DFT results

HSE06 with spin–orbit coupling gives MoSeS in No. 187 a undoped conductivity over relaxation time (600 K) of 0.00080 ×10¹⁸ per Ω m s and a undoped conductivity over relaxation time (900 K) of 0.029 ×10¹⁸ per Ω m s.
r2SCAN with spin–orbit coupling gives CaSc₂Te₄ in No. 10 (remark: The undoped crystal's own electrons and holes change the coefficient by 10 μV/K or more up to 10¹⁸ per cm³ at 300 K, up to 10¹⁹ at 600 K and up to 10²⁰ at 900 K, and the second set's often at heavier doping and lower temperature too. Those values hang on the gap, and on giving electrons and holes the same relaxation time. r2SCAN usually makes a gap too narrow. HSE06 gives these bands a gap of 0.54 eV) a undoped conductivity over relaxation time (third, 300 K) of 0.015 ×10¹⁸ per Ω m s, a undoped conductivity over relaxation time (third, 600 K) of 0.27 ×10¹⁸ per Ω m s and a undoped conductivity over relaxation time (third, 900 K) of 0.97 ×10¹⁸ per Ω m s.
r2SCAN with spin–orbit coupling gives SbSeI in No. 62 (remark: The undoped crystal's own electrons and holes change the coefficient by 10 μV/K or more up to 10¹⁸ per cm³ at 900 K, and the second set's often at heavier doping and lower temperature too. Those values hang on the gap, and on giving electrons and holes the same relaxation time. r2SCAN usually makes a gap too narrow. HSE06 gives these bands a gap of 1.81 eV) a undoped conductivity over relaxation time (a, 900 K) of 0.00067 ×10¹⁸ per Ω m s, a undoped conductivity over relaxation time (b, 900 K) of 0.0039 ×10¹⁸ per Ω m s and a undoped conductivity over relaxation time (c, 900 K) of 0.0016 ×10¹⁸ per Ω m s.
HSE06 with spin–orbit coupling predicts that BaSrMgSb₂ in No. 36 has a undoped conductivity over relaxation time (600 K) of 0.00074 ×10¹⁸ per Ω m s and a undoped conductivity over relaxation time (900 K) of 0.022 ×10¹⁸ per Ω m s.
r2SCAN with spin–orbit coupling predicts that Mg2TeS in R3m has a undoped conductivity over relaxation time (a, 900 K) of 5.3e-05 ×10¹⁸ per Ω m s and a undoped conductivity over relaxation time (c, 900 K) of 3.9e-05 ×10¹⁸ per Ω m s.
HSE06 with spin–orbit coupling gives Zr₂NiRuSb₂ in No. 122 a undoped conductivity over relaxation time (600 K) of 0.0016 ×10¹⁸ per Ω m s and a undoped conductivity over relaxation time (900 K) of 0.052 ×10¹⁸ per Ω m s.
HSE06 with spin–orbit coupling predicts that Ag₂HgSiTeS₃ in No. 8 has a undoped conductivity over relaxation time (600 K) of 0.00012 ×10¹⁸ per Ω m s and a undoped conductivity over relaxation time (900 K) of 0.0077 ×10¹⁸ per Ω m s.
r2SCAN with spin–orbit coupling predicts that RbSb₂ in No. 12 (remark: The undoped crystal's own electrons and holes change the coefficient by 10 μV/K or more up to 10¹⁸ per cm³ at 600 K and up to 10¹⁹ at 900 K, and the second set's often at heavier doping and lower temperature too. Those values, of which some even have their sign reversed, hang on the gap, and on giving electrons and holes the same relaxation time. r2SCAN usually makes a gap too narrow. HSE06 gives these bands a gap of 0.83 eV) has a undoped conductivity over relaxation time (third, 300 K) of 6.2e-06 ×10¹⁸ per Ω m s, a undoped conductivity over relaxation time (third, 600 K) of 0.0078 ×10¹⁸ per Ω m s and a undoped conductivity over relaxation time (third, 900 K) of 0.10 ×10¹⁸ per Ω m s.
HSE06 with spin–orbit coupling gives Ba3In2O5Te in P4/mmm a undoped conductivity over relaxation time (300 K) of 0.00050 ×10¹⁸ per Ω m s, a undoped conductivity over relaxation time (600 K) of 0.070 ×10¹⁸ per Ω m s and a undoped conductivity over relaxation time (900 K) of 0.47 ×10¹⁸ per Ω m s.
r2SCAN with spin–orbit coupling predicts that BeSnAsP in No. 9 (remark: The undoped crystal's own electrons and holes change the coefficient by 10 μV/K or more up to 10¹⁸ per cm³ at 900 K, and the second set's often at heavier doping and lower temperature too. Those values hang on the gap, and on giving electrons and holes the same relaxation time. r2SCAN usually makes a gap too narrow. HSE06 gives these bands a gap of 1.34 eV) has a undoped conductivity over relaxation time (best conducting, 600 K) of 0.00071 ×10¹⁸ per Ω m s, a undoped conductivity over relaxation time (best conducting, 900 K) of 0.030 ×10¹⁸ per Ω m s, a undoped conductivity over relaxation time (second, 600 K) of 0.00047 ×10¹⁸ per Ω m s, a undoped conductivity over relaxation time (second, 900 K) of 0.022 ×10¹⁸ per Ω m s, a undoped conductivity over relaxation time (third, 600 K) of 0.00020 ×10¹⁸ per Ω m s and a undoped conductivity over relaxation time (third, 900 K) of 0.0098 ×10¹⁸ per Ω m s.
r2SCAN with spin–orbit coupling predicts that LaTaON₂ in No. 69 (remark: The undoped crystal's own electrons and holes change the coefficient by 10 μV/K or more up to 10¹⁹ per cm³ at 900 K, and the second set's often at heavier doping and lower temperature too. Those values hang on the gap, and on giving electrons and holes the same relaxation time. r2SCAN usually makes a gap too narrow. HSE06 gives these bands a gap of 1.60 eV) has a undoped conductivity over relaxation time (600 K) of 0.00098 ×10¹⁸ per Ω m s and a undoped conductivity over relaxation time (900 K) of 0.046 ×10¹⁸ per Ω m s.
HSE06 with spin–orbit coupling predicts that MgHg₂Te₃ in No. 36 has a undoped conductivity over relaxation time (a, 600 K) of 0.00088 ×10¹⁸ per Ω m s, a undoped conductivity over relaxation time (a, 900 K) of 0.024 ×10¹⁸ per Ω m s, a undoped conductivity over relaxation time (b, 600 K) of 0.00091 ×10¹⁸ per Ω m s, a undoped conductivity over relaxation time (b, 900 K) of 0.024 ×10¹⁸ per Ω m s, a undoped conductivity over relaxation time (c, 600 K) of 0.00097 ×10¹⁸ per Ω m s and a undoped conductivity over relaxation time (c, 900 K) of 0.027 ×10¹⁸ per Ω m s.
r2SCAN with spin–orbit coupling gives AuTe₂I in No. 51 (remark: The undoped crystal's own electrons and holes change the coefficient by 10 μV/K or more up to 10²⁰ per cm³ at 300 K, up to 10²⁰ at 600 K and up to 10²⁰ at 900 K, and the second set's often at heavier doping and lower temperature too. Those values hang on the overlap, and on giving electrons and holes the same relaxation time. r2SCAN can close a real gap. HSE06 gives these bands no gap) a undoped conductivity over relaxation time (c, 300 K) of 16 ×10¹⁸ per Ω m s, a undoped conductivity over relaxation time (c, 600 K) of 20 ×10¹⁸ per Ω m s and a undoped conductivity over relaxation time (c, 900 K) of 24 ×10¹⁸ per Ω m s.
r2SCAN with spin–orbit coupling gives Sr₅Sn₃ in No. 140 (remark: The undoped crystal's own electrons and holes change the coefficient by 10 μV/K or more up to 10²¹ per cm³ at 300 K, up to 10²¹ at 600 K and up to 10²¹ at 900 K, and the second set's often at heavier doping and lower temperature too. Those values, of which some even have their sign reversed, hang on the overlap, and on giving electrons and holes the same relaxation time. r2SCAN can close a real gap. HSE06 gives these bands no gap) a undoped conductivity over relaxation time (a, 300 K) of 8.0 ×10¹⁸ per Ω m s, a undoped conductivity over relaxation time (a, 600 K) of 14 ×10¹⁸ per Ω m s, a undoped conductivity over relaxation time (a, 900 K) of 20 ×10¹⁸ per Ω m s, a undoped conductivity over relaxation time (c, 300 K) of 5.7 ×10¹⁸ per Ω m s and a undoped conductivity over relaxation time (c, 900 K) of 8.8 ×10¹⁸ per Ω m s.
HSE06 with spin–orbit coupling gives CoP3 in Im-3 a undoped conductivity over relaxation time (300 K) of 0.041 ×10¹⁸ per Ω m s, a undoped conductivity over relaxation time (600 K) of 0.61 ×10¹⁸ per Ω m s and a undoped conductivity over relaxation time (900 K) of 2.0 ×10¹⁸ per Ω m s.
HSE06 with spin–orbit coupling gives LaTe2 in Pma2 a undoped conductivity over relaxation time (c, 300 K) of 1.8 ×10¹⁸ per Ω m s, a undoped conductivity over relaxation time (c, 600 K) of 2.3 ×10¹⁸ per Ω m s and a undoped conductivity over relaxation time (c, 900 K) of 2.7 ×10¹⁸ per Ω m s.